Computed values

## C12H8CuN8NiO4 (space group C2/c, No. 15)
r2SCAN+rVV10 results
volume: 12.3 Å³/atom